Simulation summary

At the vdW-DF level, Co4 In1 Ni1 [P-6m2, #187] shows a density of states within about 0.2 eV of the Fermi level of 0.933 states/eV per atom, a spin polarisation near the Fermi level of -62.10 % and a largest spin moment on one atom of 1.713 μB.